First-principles data

PET-OMAD-S (machine-learned potential) gives TlPbTeCl (space group R3m) a volume of the conventional unit cell (hexagonal axes) of 396.4 Å³ and a number of formula units Z of 3.

LDA predicts that VMnGa (space group I4mm, no. 107) has a unit cell volume (Z = 2) of 71.95 Å³ and a volume per atom of 11.99 Å³.

rigid-ion Morse (force field) gives SnSi₃O₈ (space group C2/m, no. 12) a volume of the unit cell (24 atoms) of 220.1 Å³ and a volume per atom of 9.170 Å³.

r2SCAN gives Zr12AlIn5N6 (space group P-62m) a volume of the conventional unit cell (Z = 1) of 415.3 Å³.

r2SCAN predicts that LaCeY₂N₄ (space group P2/m, no. 10) has a unit-cell volume of 128.4 Å³ and a number of atoms in the cell of 8.

Stillinger-Weber (force field) predicts that HgCdSTe (space group R3m, no. 160) has a conventional cell volume (hexagonal axes) of 347.9 Å³ and a number of atoms in the cell of 12.

LDA gives RbCuC₂ (space group P4₂/mmc, no. 131) (remark: doubtful: it relaxed to a cell whose proportions differ from the given one's by over 8%) a unit cell volume of 176.3 Å³, a number of formula units Z of 2 and a volume per atom of 22.04 Å³.

PBEsol predicts that ZnGeN₂ (space group P3m1, no. 156) has a cell volume V of 46.19 Å³ and a number of atoms in the cell of 4.

PBEsol gives Rb2Hf3Te6 (space group C2/m) a cell volume (Z = 2) of 732.6 Å³ and a volume per atom of 33.30 Å³.

HSE06 gives LuScNb₂O₈ (space group Cm, no. 8) a unit cell volume (24 atoms) of 340.5 Å³.

r2SCAN+D3(BJ) gives BaPtGa₃ (space group I4mm, no. 107) a volume of the conventional unit cell of 214.3 Å³ and a number of atoms in the cell of 10.

r2SCAN predicts that Fe₃RhPt₂ (space group P3m1, no. 156) has a unit cell volume (Z = 1) of 82.73 Å³.